Simulation summary

- Li4MgN2 (space group R-3m, no. 166): LDA cell volume (hexagonal axes, Z = 3) 218.2 Å³
- ZrNbI5 (space group P-1, no. 2): r²SCAN+D4 volume of the conventional unit cell 483.4 Å³, number of atoms in the cell 14
- KAg2PS4 (space group I-42m, no. 121): vdW-DF2 unit cell volume (16 atoms) 400.6 Å³, volume per atom 25.04 Å³
- C15 KBi2: WC cell volume (Z = 8) 839.6 Å³